* cesium uranate (Cs2UO4) (I4/mmm, no. 139), conduction electrons: r²SCAN + spin-orbit coupling (remark: The undoped crystal's own electrons and holes change the coefficient by 10 μV/K or more up to 10¹⁸ per cm³ at 900 K, and the second set's often at heavier doping and lower temperature too. Those values hang on the gap, and on giving electrons and holes the same relaxation time. r2SCAN usually makes a gap too narrow. HSE06 gives these bands a gap of 3.00 eV; The electrons are so heavy that they may hop rather than move in bands, which the calculation assumes) Seebeck coefficient at 900 K and a carrier concentration of 1e+18 cm⁻³ -822 uV/K, Seebeck coefficient at 900 K and a carrier concentration of 1e+19 cm⁻³ -671 uV/K, Seebeck coefficient at 900 K and a carrier concentration of 1e+20 cm⁻³ -473 uV/K, Seebeck coefficient at 900 K and a carrier concentration of 1e+21 cm⁻³ -278 uV/K
* Ba2SrSnS4 (Imma, no. 74), conduction electrons: r²SCAN + spin-orbit coupling Seebeck coefficient at 900 K and a carrier concentration of 1e+18 cm⁻³ -623 uV/K, Seebeck coefficient at 900 K and a carrier concentration of 1e+19 cm⁻³ -426 uV/K, Seebeck coefficient at 900 K and a carrier concentration of 1e+20 cm⁻³ -247 uV/K, Seebeck coefficient at 900 K and a carrier concentration of 1e+21 cm⁻³ -109 uV/K
* Cu2MoO4 (Fddd, no. 70), p-type conduction: HSE06 + spin-orbit coupling Seebeck coefficient at 900 K and a carrier concentration of 1e+18 cm⁻³ 682 uV/K, Seebeck coefficient at 900 K and a carrier concentration of 1e+19 cm⁻³ 484 uV/K, Seebeck coefficient at 900 K and a carrier concentration of 1e+20 cm⁻³ 289 uV/K, Seebeck coefficient at 900 K and a carrier concentration of 1e+21 cm⁻³ 114 uV/K
* YBi2O4F (P4/mmm, no. 123), conduction electrons: HSE06 + spin-orbit coupling Seebeck coefficient at 900 K and a carrier concentration of 1e+18 cm⁻³ -489 uV/K, Seebeck coefficient at 900 K and a carrier concentration of 1e+19 cm⁻³ -294 uV/K, Seebeck coefficient at 900 K and a carrier concentration of 1e+20 cm⁻³ -123 uV/K
* Ru2B3 (P6_3/mmc, no. 194), conduction electrons: r²SCAN + spin-orbit coupling (remark: The undoped crystal's own electrons and holes change the coefficient by 10 μV/K or more up to 10²¹ per cm³ at 300 K, up to 10²¹ at 600 K and up to 10²¹ at 900 K, and the second set's often at heavier doping and lower temperature too. Those values, of which some even have their sign reversed, hang on the overlap, and on giving electrons and holes the same relaxation time. r2SCAN can close a real gap) Seebeck coefficient at 900 K and a carrier concentration of 1e+21 cm⁻³ 5 uV/K
* tellurium trioxide (TeO3) (Pnna, no. 52), conduction electrons: HSE06 + spin-orbit coupling Seebeck coefficient at 900 K and a carrier concentration of 1e+18 cm⁻³ -534 uV/K, Seebeck coefficient at 900 K and a carrier concentration of 1e+19 cm⁻³ -337 uV/K, Seebeck coefficient at 900 K and a carrier concentration of 1e+20 cm⁻³ -156 uV/K
* Ag2Al2Se3S (C2, no. 5), conduction electrons: HSE06 + spin-orbit coupling Seebeck coefficient at 900 K and a carrier concentration of 1e+18 cm⁻³ -424 uV/K, Seebeck coefficient at 900 K and a carrier concentration of 1e+19 cm⁻³ -233 uV/K, Seebeck coefficient at 900 K and a carrier concentration of 1e+20 cm⁻³ -84 uV/K
* CaCu2Ge2 (I4/mmm, no. 139), conduction electrons: r²SCAN + spin-orbit coupling (remark: The undoped crystal's own electrons and holes change the coefficient by 10 μV/K or more up to 10²¹ per cm³ at 300 K, up to 10²¹ at 600 K and up to 10²¹ at 900 K, and the second set's often at heavier doping and lower temperature too. Those values, of which some even have their sign reversed, hang on the overlap, and on giving electrons and holes the same relaxation time. r2SCAN can close a real gap) Seebeck coefficient at 900 K and a carrier concentration of 1e+18 cm⁻³ 5 uV/K, Seebeck coefficient at 900 K and a carrier concentration of 1e+19 cm⁻³ 5 uV/K, Seebeck coefficient at 900 K and a carrier concentration of 1e+20 cm⁻³ 5 uV/K, Seebeck coefficient at 900 K and a carrier concentration of 1e+21 cm⁻³ 6 uV/K
* antifluorite dimagnesium carbide, conduction electrons: r²SCAN + spin-orbit coupling (remark: The undoped crystal's own electrons and holes change the coefficient by 10 μV/K or more up to 10¹⁸ per cm³ at 900 K, and the second set's often at heavier doping and lower temperature too. Those values hang on the gap, and on giving electrons and holes the same relaxation time. r2SCAN usually makes a gap too narrow. HSE06 gives these bands a gap of 1.39 eV) Seebeck coefficient at 900 K and a carrier concentration of 1e+18 cm⁻³ -542 uV/K, Seebeck coefficient at 900 K and a carrier concentration of 1e+19 cm⁻³ -374 uV/K, Seebeck coefficient at 900 K and a carrier concentration of 1e+20 cm⁻³ -187 uV/K
* Sr2CaP4 (Fdd2, no. 43), p-type conduction: r²SCAN + spin-orbit coupling (remark: The undoped crystal's own electrons and holes change the coefficient by 10 μV/K or more up to 10¹⁸ per cm³ at 900 K, and the second set's often at heavier doping and lower temperature too. Those values hang on the gap, and on giving electrons and holes the same relaxation time. r2SCAN usually makes a gap too narrow. HSE06 gives these bands a gap of 1.50 eV) Seebeck coefficient at 900 K and a carrier concentration of 1e+18 cm⁻³ 312 uV/K, Seebeck coefficient at 900 K and a carrier concentration of 1e+19 cm⁻³ 562 uV/K, Seebeck coefficient at 900 K and a carrier concentration of 1e+20 cm⁻³ 371 uV/K, Seebeck coefficient at 900 K and a carrier concentration of 1e+21 cm⁻³ 174 uV/K
* RbSmO2 (R-3m, no. 166), p-type conduction: r²SCAN + spin-orbit coupling Seebeck coefficient at 900 K and a carrier concentration of 1e+18 cm⁻³ 916 uV/K, Seebeck coefficient at 900 K and a carrier concentration of 1e+19 cm⁻³ 718 uV/K, Seebeck coefficient at 900 K and a carrier concentration of 1e+20 cm⁻³ 519 uV/K, Seebeck coefficient at 900 K and a carrier concentration of 1e+21 cm⁻³ 322 uV/K
* ordered Cd0.2Zn0.8Se (R3m, no. 160), p-type conduction: HSE06 + spin-orbit coupling Seebeck coefficient at 900 K and a carrier concentration of 1e+18 cm⁻³ 590 uV/K, Seebeck coefficient at 900 K and a carrier concentration of 1e+19 cm⁻³ 394 uV/K, Seebeck coefficient at 900 K and a carrier concentration of 1e+20 cm⁻³ 212 uV/K, Seebeck coefficient at 900 K and a carrier concentration of 1e+21 cm⁻³ 94 uV/K